| compound | symmetry | functional | bulk modulus [GPa] |
|---|---|---|---|
| Ta2V3Mo3 | Immm | r²SCAN | 219 |